Simulation summary

1. AgDyBaSe3 (space group No. 63): r2SCAN conventional cell volume 650.9 Å³, number of atoms in the cell 24
2. TaMgN2 (space group No. 166): PBEsol cell volume (hexagonal axes) 123.3 Å³, number of atoms in the cell 12, volume per atom 10.28 Å³